DFT results

tetragonal lanthanum cobalt silicide LaCoSi (P4/nmm) / DFT (PBEsol) / mass density 6.55 g/cm^3 / N(E_F) 0.44 per eV per atom
Ta3NbC4 (Pm-3m) / DFT (PBEsol) / mass density 12.93 g/cm^3 / mean NN distance 2.222 angstrom / a-axis lattice constant 4.444 angstrom / mean interatomic distance between tantalum and its 6 nearest neighbouring atoms 2.222 angstrom / mean interatomic distance between niobium and its 6 nearest neighbouring atoms 2.222 angstrom
trigonal barium chromium ruthenium oxide Ba₂CrRuO₆ (P3̄m1) / r2SCAN+U / mass density 6.10 g/cm^3
tetragonal lanthanum ytterbium arsenide LaYbAs (I4/mmm) / r2SCAN+rVV10 / mass density 8.00 g/cm^3 / energy relative to competing phases 26 meV per atom / cohesive energy 4.38 eV atom⁻¹ / N(E_F) 0.63 per eV per atom
beta-gallium monotelluride / r2SCAN+rVV10 / mass density 5.38 g/cm^3 / energy relative to competing phases -83 meV per atom / cohesive energy 3.18 eV atom⁻¹ [measured: GaTe (monoclinic, C2/m): density = 5.44 g/cm³]
cubic ruthenium phosphide RuP₃ (Im3̄) / DFT (r2SCAN) / mass density 4.97 g/cm^3 / energy relative to competing phases 172 meV per atom / cohesive energy 4.55 eV atom⁻¹ / N(E_F) 0.69 per eV per atom
LaPtAg2 (Cmcm) / DFT (PBE) / mass density 10.27 g/cm^3 / cohesive energy 4.23 eV atom⁻¹ / N(E_F) 0.42 per eV per atom
rhombohedral yttrium copper sulfide YCu₃S₃ (R3̄) / r2SCAN+D4 / mass density 5.17 g/cm^3 / energy relative to competing phases 4 meV per atom [measured: YCu3S3 (trigonal, P-3): density = 4.7 g/cm³ (pycnometric)]
cubic rubidium nickel trichloride (Pm3̄m) / DFT (PBE) / mass density 3.61 g/cm^3 / energy relative to competing phases 59 meV per atom / cohesive energy 3.13 eV atom⁻¹
HfCuAl (Imma) / DFT (r2SCAN) / mass density 9.43 g/cm^3 / cohesive energy 5.02 eV atom⁻¹ / N(E_F) 0.55 per eV per atom
monoclinic cesium tetrafluoroarsenite (P2₁) / DFT (r2SCAN) / mass density 3.90 g/cm^3 / energy relative to competing phases 8 meV per atom / cohesive energy 3.75 eV atom⁻¹
cubic potassium nickel fluoride KNi₂F₆ (Fm3̄m) / PBE+U / mass density 3.60 g/cm^3 / N(E_F) 0.17 per eV per atom
chalcopyrite zinc germanium diarsenide / DFT (r2SCAN) / mass density 5.30 g/cm^3 / energy relative to competing phases -61 meV per atom / cohesive energy 3.00 eV atom⁻¹ [measured: density = 5.32 g/cm³ (chalcopyrite)]
EuIr5P3 (Cmcm) / DFT (PBE) / mass density 13.60 g/cm^3 / energy relative to competing phases 92 meV per atom / cohesive energy 6.03 eV atom⁻¹ / N(E_F) 0.60 per eV per atom
hexagonal calcium beryllium oxide CaBe₃O₄ (P6̄2c) / DFT (r2SCAN) / mass density 2.80 g/cm^3 / energy relative to competing phases 78 meV per atom / cohesive energy 6.07 eV atom⁻¹
monoclinic LuSr₂SbO₆ (P2₁/c) / DFT (r2SCAN) / mass density 6.87 g/cm^3 / energy relative to competing phases -83 meV per atom / cohesive energy 5.70 eV atom⁻¹ [measured: LuSr2SbO6 (cubic, Fm-3m): density = 6.9 g/cm³]
rhombohedral TiZr₂P₂Br₂ (R3̄m) / r2SCAN+rVV10 / mass density 5.22 g/cm^3 / cohesive energy 5.28 eV atom⁻¹ / N(E_F) 0.55 per eV per atom
LuIrSi (Pnma) / DFT (PBE) / mass density 12.67 g/cm^3 / energy relative to competing phases -78 meV per atom / cohesive energy 6.43 eV atom⁻¹ / N(E_F) 0.32 per eV per atom
orthorhombic rhenium beryllium aluminum silicide Re₂BeAlSi₂ (Amm2) / DFT (r2SCAN) / mass density 10.15 g/cm^3 / cohesive energy 5.62 eV atom⁻¹ / N(E_F) 0.582 per eV per atom
rhombohedral dysprosium protactinium oxide DyPaO₄ (R3̄m) / DFT (r2SCAN) / mass density 9.76 g/cm^3 / energy relative to competing phases 7 meV per atom
Cs2TlGaF6 (P-3m1) / DFT (r2SCAN) / mass density 4.56 g/cm^3 / energy relative to competing phases 56 meV per atom / cohesive energy 3.92 eV atom⁻¹
cubic scandium antimonide Sc₃Sb (Pm3̄m) / DFT (r2SCAN) / mass density 4.68 g/cm^3 / energy relative to competing phases 100 meV per atom / cohesive energy 4.23 eV atom⁻¹ / N(E_F) 0.70 per eV per atom
tetragonal thallium copper magnesium telluride TlCuMgTe₂ (I4̄m2) / r2SCAN+rVV10 / mass density 6.61 g/cm^3 / energy relative to competing phases 49 meV per atom / cohesive energy 3.15 eV atom⁻¹
TlVBr3 (P63/mmc) / r2SCAN+U / mass density 5.57 g/cm^3 / energy relative to competing phases 12 meV per atom
pyrite-type magnesium ditelluride / DFT (r2SCAN) / mass density 5.22 g/cm^3 / energy relative to competing phases -6 meV per atom / cohesive energy 2.80 eV atom⁻¹
Lu2(CN2)3 (P6/mmm) / r2SCAN+D3 / mass density 4.27 g/cm^3 / energy relative to competing phases 38 meV per atom
MgPtBi (F-43m) / DFT (r2SCAN) / mass density 10.53 g/cm^3 / energy relative to competing phases 7 meV per atom / cohesive energy 3.83 eV atom⁻¹ / N(E_F) 0.37 per eV per atom
ErBO3 (R-3c) / DFT (r2SCAN) / mass density 6.53 g/cm^3 / energy relative to competing phases 23 meV per atom
tetragonal Ho₂Ag₄InAl intermetallic (P4/mmm) / DFT (r2SCAN) / mass density 9.38 g/cm^3 / energy relative to competing phases 4 meV per atom / N(E_F) 0.33 per eV per atom
demicheleite-(Br) (BiSBr) (Pnma) / rev-vdW-DF2 / mass density 6.47 g/cm^3 / energy relative to competing phases -32 meV per atom [measured: density = 6.83 g/cm³ (298 K, X-ray)]
hexagonal yttrium cobalt boride YCo₃B₂ (P6/mmm) / DFT (r2SCAN) / mass density 7.42 g/cm^3 / cohesive energy 5.52 eV atom⁻¹ / N(E_F) 0.321 per eV per atom
Ti2Ge2AsTe (P4mm) / DFT (r2SCAN) / mass density 6.85 g/cm^3 / energy relative to competing phases 87 meV per atom / cohesive energy 4.30 eV atom⁻¹ / N(E_F) 0.34 per eV per atom